Calculated properties

| crystal | space group | method | result | measured |
|---|---|---|---|---|
| Mg2Si | Fm-3m | HSEsol | theoretical smallest direct gap 2.548 eV | smallest direct gap 2.27 eV (antifluorite, E0 transition at k = 0, tentative assignment, electroreflectance) |
| Li3MnFe4O8 | P1 | DFT-r2SCAN | cohesive energy 4.89 eV/atom; states at Fermi level 0.15 per eV per atom | - |
| BaCd2Sn2 | I4/mmm | the RPA on formation and cohesion (on PBEsol's orbitals) | cohesive energy by the RPA 2.41 eV per atom | - |
| CuAlTe2 | P-4m2 | r²SCAN+rVV10 | density 5.31 g/cm³; energy above competing phases 8 meV/atom; cohesive energy 3.61 eV/atom | CuAlTe2 (chalcopyrite, I-42d): density 5.5 g/cm³ |